## Zn3HgW2O8 (P1)
N12-SX results
remark: doubtful: it includes the strain energy of another functional's geometry
E_mix (ref. Zn₂WO₄ and Hg₂WO₄, both C2/c): -49.71 meV/atom

## CuRhYb (Imma)
r2SCAN meta-GGA results
average volume per atom: 16.6 Å3/atom

## NH4B5O6(OH)4·2H2O (Aea2)
r2SCAN+rVV10 results
ΔE(VB1–VB2): 0.00 eV

## Pb4Se2STe (Cmmm)
LAK results
average volume per atom: 31.9 Å3/atom

## P3̄m1 Sb₂Te(0001)/Pm3̄m HfRu(110)
r2SCAN+rVV10 results
interface separation energy: 2.01 J/m2
smallest cross-interface atomic separation: 2.56 Å
contact potential difference Φ(Sb₂Te) − Φ(HfRu): 0.01 eV

## AgO₄VZn (I4̄)
r2SCAN with HSE06 band edges results
p-type doping limit above the VBM: 1.60 eV
n-type Fermi-level limit below the conduction band edge: 1.39 eV

## La₂Ni₂Zn (C2/c)
r2SCAN meta-GGA results
density of states at the Fermi level: 0.66 per eV per atom

## ErPm₂Rb₃S₆ (C2/m)
r2SCAN+rVV10 results
effective electron mass in the b direction: 0.50 m₀
electron effective mass along the a axis: 0.51 m₀
electron effective mass perpendicular to the ab plane: 0.69 m₀